First-principles data

orthorhombic Pr22ThOs7Tl4 [#36] / r2SCAN meta-GGA / unit-cell volume 4008 Å³ / number of formula units Z 4
trigonal SrHf2CoP4 [#156] / r2SCAN meta-GGA / volume of the unit cell (Z = 2) 309.3 Å³
monoclinic Hf4ZnSn [#12] / DFT (PBEsol) / unit cell volume 242.6 Å³ / number of formula units Z 2
BaSi2 [P6/mmm] / r2SCAN meta-GGA / unit cell volume 74.96 Å³ / number of atoms in the cell 3
rhombohedral ScAlN2 [#166] / MACE-MPA-0 (machine-learned potential) / unit cell volume (hexagonal axes) 240.7 Å³ / number of formula units Z 6
rhombohedral Sc4ZrTi2O12 [#148] / rigid-ion Morse (force field) / volume of the unit cell (hexagonal axes) 650.2 Å³ / number of atoms in the cell 57
monoclinic GaAlO3 [#8] / PET-OMAD-S+D3(BJ) (machine-learned potential) / volume of the unit cell (Z = 4) 196.8 Å³
orthorhombic Ti2NbMo3 [#65] / MACE-MPA-0 (machine-learned potential) / unit cell volume 195.5 Å³ / number of formula units Z 2